r2SCAN meta-GGA predicts that Ni2Rh2Ir [R-3m] has a maximum local spin magnetic moment μ_spin within a sphere of 0.92 μ_B.
r2SCAN meta-GGA predicts that RbGd2CuSeS3 [Cmcm] has a maximum local spin magnetic moment μ_spin within a sphere of 6.96 μ_B and an energy difference E_non-AM − EAM between the most stable non-altermagnetic and altermagnetic orders of -3.4 meV per magnetic atom.
r²SCAN+U gives Ni2GeF8 [C2/m] a maximum local spin magnetic moment μ_spin within a sphere of 1.75 μ_B.
r2SCAN meta-GGA predicts that Pa2Np2S7 [Cm] has a maximum local spin magnetic moment μ_spin within a sphere of 3.63 μ_B.
r2SCAN meta-GGA gives NiPt5Sb [P4/mmm] a maximum local spin magnetic moment μ_spin within a sphere of 1.21 μ_B.
r2SCAN meta-GGA gives Sc2InSn [P4/mmm] a maximum local spin magnetic moment μ_spin within a sphere of 0.49 μ_B.
r2SCAN meta-GGA gives Zr2CoNi [P21/m] a maximum local spin magnetic moment μ_spin within a sphere of 0.85 μ_B.
r2SCAN meta-GGA predicts that Hf2Co2Ag [P4/mbm] has a maximum local spin magnetic moment μ_spin within a sphere of 1.23 μ_B, a mean spin splitting ⟨ΔEs⟩ of the filled bands (topmost 1 eV) of 0.069 eV, a mean spin splitting ⟨ΔEs⟩ of the empty bands (lowest 1 eV) of 0.067 eV, a largest transport spin polarization of 35 % and an energy difference E_non-AM − EAM between the most stable non-altermagnetic and altermagnetic orders of 14 meV per magnetic atom.
r²SCAN+rVV10 gives KAuPuSe3 [Cmcm] a maximum local spin magnetic moment μ_spin within a sphere of 4.32 μ_B.
r2SCAN meta-GGA gives Fe2AsSe3 [Pm] a maximum local spin magnetic moment μ_spin within a sphere of 1.13 μ_B.
r2SCAN meta-GGA gives HfCrGa5 [P4/mmm] a maximum local spin magnetic moment μ_spin within a sphere of 2.62 μ_B.
r2SCAN meta-GGA gives ScNb2Mn9 [C2/m] a maximum local spin magnetic moment μ_spin within a sphere of 3.41 μ_B.